Computed values

crystal, symmetry, theory, result
NiFe2Mn, "R-3m, No. 166", BEEF-vdW, "conventional cell volume (hexagonal axes, Z = 3) 146.6 Å³"
V2NaO4, "Pnma, No. 62", r2SCAN+U, conventional cell volume 283.6 Å³; number of atoms in the cell 28